DFT results

1. Rb [Fm-3m]: DFT-r2SCAN electron count per formula unit in the interstitial region 0.04
2. hexagonal BaIr [P6_3/mmc, No. 194]: r²SCAN+rVV10 electron count per formula unit in the interstitial region 0.05
3. Ba5P2 [C2/c]: r²SCAN+rVV10 electron count per formula unit in the interstitial region 0.07